Calculated properties

At the SCAN+rVV10 level, tetragonal Ga₂TeSe₄ (space group I4/m, tetragonal) shows a unit-cell volume of 361.0 Å³ and a number of atoms in the cell of 14.
At the r²SCAN+rVV10 level, TiAl3-type NbGa₃ shows a unit-cell volume of 124.2 Å³ and a number of atoms in the cell of 8.
At the PET-OMat-S (machine-learned potential) level, La2Fe2SiGe3 (space group P1) shows a unit-cell volume of 307.2 Å³, a number of formula units Z of 2 and a volume per atom of 19.20 Å³.
At the r2SCAN level, La3Ti2N3O4 (space group I-4m2) shows a unit-cell volume of 319.7 Å³ and a number of formula units Z of 2.
At the r2SCAN level, rhombohedral PbSeF₆ (space group R3̄, rhombohedral) shows a unit-cell volume (hexagonal axes, 24 atoms) of 321.1 Å³.
At the r2SCAN level, trigonal Ta₂VN₃ (space group P3, trigonal) shows a unit-cell volume of 128.9 Å³ and a number of formula units Z of 2.
At the rSCAN level, tetragonal RbNa₂H₂F (space group I4/mmm, tetragonal) shows a unit-cell volume (Z = 2) of 215.4 Å³ and a volume per atom of 17.95 Å³.
At the PBEsol level, hcp Cu (space group P6₃/mmc, hexagonal) shows a unit-cell volume of 22.93 Å³ and a number of atoms in the cell of 2.
At the r²SCAN+rVV10 level, spinel CdRh₂O₄ shows a unit-cell volume of 674.2 Å³, a number of formula units Z of 8 and a volume per atom of 12.04 Å³.
According to PET-OMat-S (machine-learned potential), fluorite-type ZrH₂ has a unit-cell volume (Z = 4) of 111.1 Å³ and a volume per atom of 9.257 Å³.
At the r²SCAN+rVV10 level, monoclinic NaTl₂LaS₃ (space group P2₁/m, monoclinic) shows a unit-cell volume (14 atoms) of 395.2 Å³.
At the SevenNet-l3i5 (machine-learned potential) level, Ni2Zn2BiAs (space group P4mm) (remark: doubtful: it relaxed to a cell whose proportions differ from the given one's by over 8%) shows a unit-cell volume (Z = 1) of 97.69 Å³.